formula  space group  theory  result
Rb2S5  P2_12_12_1  r2SCAN+rVV10  one-dimensional rms displacement of Rb atoms at 0 K 0.056 Å; one-dimensional rms displacement of S atoms at 0 K 0.066 Å
SrMgSn2  Pnma  r²SCAN  reflectance (λ = 450 nm) 58 %; reflectance (λ = 550 nm) 54 %; reflectance (λ = 633 nm) 50 %; reflectance (λ = 650 nm) 50 %